Computed values

Crystal  Space group  Theory  Electron occupation of the 3d subshell per manganese atom  Band center ε_3d − EF of occupied Mn states [eV]  Electron occupation of the 5d subshell per gold atom  Band center ε_5d − EF of occupied Au states [eV]  Electron occupation of the 5s subshell per indium atom  Band center ε_5s − EF of occupied In states [eV]
tetragonal Au6In2Mn  P42/mnm, no. 136  r²SCAN  5.5  -3.66  9.7  -4.87  1.3  -6.52